DFT results

At the LAK level, orthorhombic W-Mo-Rh compound WMoRh2 [#47] shows a conventional cell volume (4 atoms) of 60.41 Å³.
At the r²SCAN level, cubic Hf-Pd-Ni-Ga compound HfPdNiGa [#216] shows a conventional cell volume (16 atoms) of 239.5 Å³ and a volume per atom of 14.97 Å³.
According to vdW-DF-cx, cubic cesium vanadium nitride CsVN2 [#227] has a conventional cell volume of 576.3 Å³ and a number of formula units Z of 8.
According to r²SCAN, orthorhombic magnesium manganese indium germanide MgMn6In4Ge2 [#38] has a conventional cell volume of 463.8 Å³, a number of formula units Z of 2 and a volume per atom of 17.84 Å³.
At the r²SCAN level, tetragonal Hf-Fe-Al compound HfFe4Al8 [#139] shows a conventional cell volume of 361.9 Å³ and a number of atoms in the cell of 26.
According to rVV10, monoclinic tantalum palladium sulfide Ta2PdS6 [#12] has a conventional cell volume (Z = 2) of 360.7 Å³ and a volume per atom of 20.04 Å³.
According to PBEsol, rhombohedral Rh-Ni-Al compound Rh2NiAl4 [#166] has a conventional cell volume (hexagonal axes, 21 atoms) of 295.8 Å³.
According to PBE+D3(BJ), Zr2SSe3 [P3m1] has a conventional cell volume of 141.9 Å³ and a number of formula units Z of 1.